{"formula": "AgAlO2", "sg": "P63/mmc", "xc": "r2SCAN+U", "volume of the unit cell (8 atoms) [Å³]": 88.08, "volume per atom [Å³]": 11.01}
{"formula": "ZrMo3Se3Te5", "sg": "Pm, #6", "xc": "PBE+D3(BJ)", "unit cell volume [Å³]": 278.5, "number of atoms in the cell": 12}
{"formula": "Li3C", "sg": "R-3m, #166", "xc": "r²SCAN", "unit cell volume (hexagonal axes, Z = 6) [Å³]": 283.7}
{"formula": "Ga2ScBN4", "sg": "Cm, #8", "xc": "PBEsol", "conventional cell volume (Z = 2) [Å³]": 168.5}
{"formula": "HfPtSi", "sg": "F-43m, #216", "xc": "rVV10", "unit cell volume (Z = 4) [Å³]": 232.8}
{"formula": "HfTa", "sg": "Fd-3m", "xc": "HISS", "unit-cell volume [Å³]": 321.9, "number of atoms in the cell": 16}
{"formula": "LaPtSi2", "sg": "Cmcm, #63", "xc": "r²SCAN", "volume of the conventional unit cell [Å³]": 314.2, "number of atoms in the cell": 16}
{"formula": "alpha-cristobalite SiO2", "sg": "P41212", "xc": "PBEsol", "volume of the unit cell (12 atoms) [Å³]": 152.9, "volume per atom [Å³]": 12.74}